Formula, Symmetry, Method, Result
tetragonal Ta4Ni2Rh7Pt7, P4/mmm, DFT (r2SCAN), unit-cell volume 580.0 Å³; number of atoms in the cell 40
tetragonal Mg2CdIn, I4/mmm, DFT (r2SCAN), unit-cell volume 350.1 Å³; number of formula units Z 4